## ZnSiO3 in R32
SevenNet-0 (machine-learned potential) results
volume of the unit cell (hexagonal axes): 274.7 Å³
number of atoms in the cell: 30
volume per atom: 9.155 Å³

## CaPbSe2 in P4/mmm
r2SCAN+rVV10 results
volume of the unit cell: 110.4 Å³
number of formula units Z: 1